Simulation summary

| compound | symmetry | theory | result |
|---|---|---|---|
| Mg2AgAl | P63/mmc, no. 194 | EAM (force field) | volume of the unit cell (Z = 2) 167.9 Å³ |
| CaAl2O4 (calcium monoaluminate) | P63, no. 173 | r²SCAN | volume of the unit cell 535.9 Å³; number of atoms in the cell 42; volume per atom 12.76 Å³ |
| Ti5NbTa2C6 | Amm2, no. 38 | r²SCAN | volume of the unit cell 329.3 Å³; number of atoms in the cell 28 |
| CaZn2Ga2 | Fmmm, no. 69 | PET-OMAD-S (machine-learned potential) | volume of the unit cell 367.7 Å³; number of atoms in the cell 20; volume per atom 18.38 Å³ |
| BeCu2PbSe4 | C2, no. 5 | GGA-PBEsol | volume of the unit cell 349.8 Å³; number of formula units Z 2; volume per atom 21.86 Å³ |
| ZrRh | Cmcm, no. 63 | PET-OMat-S (machine-learned potential) | volume of the unit cell 146.2 Å³; number of atoms in the cell 8 |
| In4AlSb5 | I-4, no. 82 | GGA-PBEsol | volume of the unit cell 668.3 Å³; number of formula units Z 2 |
| Mg5SSe4 | I4/mmm | GGA-PBEsol | volume of the unit cell 393.1 Å³; number of formula units Z 2 |